Ti₅Ta (space group #65) | PET-OMat-S (machine-learned potential) | ΔH_f: 0.10 eV per atom
TiRh₄Zn₂Al (space group #123) | PET-OMat-S (machine-learned potential) | ΔH_f: -0.78 eV per atom